| formula | space group | functional | second-order elastic constant C44 [GPa] | Poisson's ratio (Voigt–Reuss–Hill average) | longitudinal sound velocity v_l (polycrystalline) [km s⁻¹] | polycrystalline transverse sound velocity [km s⁻¹] | Debye temperature derived from elastic moduli [K] |
|---|---|---|---|---|---|---|---|
| cubic NbRu2Li | Fm-3m | PBEsol | 67.22 | 0.347 | 5.644 | 2.728 | 381.1 |